[EAM (force field)] MgAu8Al2 (space group C2/m, No. 12): minimum optical phonon frequency ω_min at the Γ point (imaginary modes negative) = 51.08 cm-1
[DFT (PBEsol)] Mg2Ti4CN (space group P-3m1, No. 164): minimum optical phonon frequency ω_min at the Γ point (imaginary modes negative) = 54.48 cm-1, basal-plane ρe-ph at 300 K = 22.44 μΩ-cm, phonon-limited electrical resistivity ρc at 300 K = 55.35 μΩ-cm, λ = 0.302, electron mean free path at 300 K = 6.050 nm
[DFT (PBEsol)] CoCrN2 (space group P63mc, No. 186): minimum optical phonon frequency ω_min at the Γ point (imaginary modes negative) = 89.80 cm-1
[r2SCAN meta-GGA] KAuTe (space group F-43m, No. 216): minimum optical phonon frequency ω_min at the Γ point (imaginary modes negative) = -32.32 cm-1
[PET-MAD-S 1.6+D3(BJ) (machine-learned potential)] Ta3Nb3As3Sb2P (space group C2), -2.25% biaxial strain in the (001) plane, other dimensions held: minimum optical phonon frequency ω_min at the Γ point (imaginary modes negative) = 86.53 cm-1
[BLYP] LaPbSbO6 (space group P312, No. 149), under an applied pressure of 5 GPa: minimum optical phonon frequency ω_min at the Γ point (imaginary modes negative) = 83.13 cm-1, relative permittivity εr (electronic contribution, averaged over directions) = 4.545, isotropically averaged refractive index n(λ → ∞) = 2.132, ne − no = -0.191
[r2SCAN meta-GGA] HfInSn (space group Cmcm, No. 63): minimum optical phonon frequency ω_min at the Γ point (imaginary modes negative) = 61.95 cm-1
[HSE06 hybrid DFT] Pd2CuAl3 (space group P4/mmm, No. 123): minimum optical phonon frequency ω_min at the Γ point (imaginary modes negative) = 89.99 cm-1
[MACE-MPA-0 (machine-learned potential)] Sr2ZnO2Br2 (space group C2/m, No. 12): minimum optical phonon frequency ω_min at the Γ point (imaginary modes negative) = 51.55 cm-1
[r2SCAN meta-GGA] Na2AcYS4 (space group P2/m, No. 10): minimum optical phonon frequency ω_min at the Γ point (imaginary modes negative) = 60.26 cm-1
[HSE06 hybrid DFT] Mg4NiGa (space group I422, No. 97): minimum optical phonon frequency ω_min at the Γ point (imaginary modes negative) = 114.4 cm-1
[DFT-LDA] Ca3PBr3 (space group Pm-3m, No. 221): minimum optical phonon frequency ω_min at the Γ point (imaginary modes negative) = 36.09 cm-1, relative permittivity εr (electronic contribution, averaged over directions) = 5.509, isotropically averaged refractive index n(λ → ∞) = 2.347, ne − no = 0.000
[r2SCAN meta-GGA] Si3CGe2 (space group I-4m2), -3.6% uniaxial strain along [110], other dimensions held: minimum optical phonon frequency ω_min at the Γ point (imaginary modes negative) = 94.40 cm-1
[SevenNet-l3i5 (machine-learned potential)] Y5SbAs4 (space group Immm): minimum optical phonon frequency ω_min at the Γ point (imaginary modes negative) = 56.09 cm-1
[HSE06+D3] CSe2 (space group Cmce): minimum optical phonon frequency ω_min at the Γ point (imaginary modes negative) = 19.44 cm-1
[HSE06 hybrid DFT] In2Ga2AsSb3 (space group P-4m2): minimum optical phonon frequency ω_min at the Γ point (imaginary modes negative) = 45.78 cm-1
[MACE-MPA-0 (machine-learned potential)] RbNaZnO2 (space group C2/c, No. 15): minimum optical phonon frequency ω_min at the Γ point (imaginary modes negative) = 53.49 cm-1
[DFT (PBEsol)] Ni5AuSn6 (space group R-3): minimum optical phonon frequency ω_min at the Γ point (imaginary modes negative) = 69.62 cm-1
[SevenNet-0 (machine-learned potential)] Mg5InGa (space group P4/mmm, No. 123): minimum optical phonon frequency ω_min at the Γ point (imaginary modes negative) = 66.27 cm-1
[DFT (PBEsol)] Mg2OS (space group Pmmn, No. 59), under an applied pressure of 6 GPa: minimum optical phonon frequency ω_min at the Γ point (imaginary modes negative) = 124.8 cm-1, average κL at 300 K = 12.88 W/(m·K), average lattice thermal conductivity of the isotopically pure crystal at 300 K = 13.42 W/(m·K)
[PET-MAD-S 1.6 (machine-learned potential)] Mg2PtCu (space group P4/mmm, No. 123) (remark: doubtful: it relaxed to a cell whose proportions differ from the given one's by over 8%): minimum optical phonon frequency ω_min at the Γ point (imaginary modes negative) = -41.83 cm-1
[r2SCAN meta-GGA] MgNi3S4 (space group P-43m, No. 215), cell parameters taken from MnNi3S4: minimum optical phonon frequency ω_min at the Γ point (imaginary modes negative) = 100.9 cm-1
[DFT (PBEsol)] GaAlN2 (space group R-3m, No. 166): minimum optical phonon frequency ω_min at the Γ point (imaginary modes negative) = 195.6 cm-1
[r2SCAN meta-GGA] HgZn3Se4 (space group P3m1): minimum optical phonon frequency ω_min at the Γ point (imaginary modes negative) = 24.70 cm-1, average κL at 300 K = 2.430 W/(m·K), κph(300 K) perpendicular to the c axis = 3.100 W/(m·K), average lattice thermal conductivity of the isotopically pure crystal at 300 K = 2.513 W/(m·K)
[DFT (PBEsol)] Pb2SnS2Te (space group P-3m1, No. 164): minimum optical phonon frequency ω_min at the Γ point (imaginary modes negative) = 25.64 cm-1
[HSE06 hybrid DFT] ScGeIO6 (space group P312), on the lattice of ScPbIO6: minimum optical phonon frequency ω_min at the Γ point (imaginary modes negative) = -169.3 cm-1
[r2SCAN meta-GGA] NbNi2 (space group Immm, No. 71), +3.6% biaxial (001) strain at constant perpendicular cell length: minimum optical phonon frequency ω_min at the Γ point (imaginary modes negative) = 147.0 cm-1
[r2SCAN meta-GGA] K2NbBiO6 (space group Fm-3m, No. 225): minimum optical phonon frequency ω_min at the Γ point (imaginary modes negative) = 94.80 cm-1, average κL at 300 K = 9.240 W/(m·K), average lattice thermal conductivity of the isotopically pure crystal at 300 K = 9.277 W/(m·K)
[r2SCAN meta-GGA] MgCdZn3S5 (space group R3m, No. 160): minimum optical phonon frequency ω_min at the Γ point (imaginary modes negative) = 34.79 cm-1, relative permittivity εr (electronic contribution, averaged over directions) = 5.073, isotropically averaged refractive index n(λ → ∞) = 2.252, ne − no = -0.009
[DFT (PBEsol)] Ag2ZnSnTe4 (space group I-4, No. 82): minimum optical phonon frequency ω_min at the Γ point (imaginary modes negative) = 30.12 cm-1
[MACE-MPA-0 (machine-learned potential)] MgYAuGa (space group F-43m, No. 216), uniaxial strain ε = -1% along [110]: minimum optical phonon frequency ω_min at the Γ point (imaginary modes negative) = 77.66 cm-1
[DFT (PBEsol)] YCu2Si (space group P63/mmc, No. 194): minimum optical phonon frequency ω_min at the Γ point (imaginary modes negative) = 104.2 cm-1, basal-plane ρe-ph at 300 K = 21.70 μΩ-cm, phonon-limited electrical resistivity ρc at 300 K = 66.23 μΩ-cm, λ = 0.591, electron mean free path at 300 K = 6.053 nm